Computed values

Q: What does PET-OMat-S (machine-learned potential) give for TaW2S4 in C2/m, monoclinic?
A: The lowest optical phonon at the zone centre (negative if imaginary) is 111.4 cm⁻¹.

Q: What does GGA-PBEsol give for Sr3SSe2 in P-3m1, trigonal (under uniaxial strain of +0.5% in the [1-100] direction)?
A: The lowest optical phonon at the zone centre (negative if imaginary) is 79.67 cm⁻¹.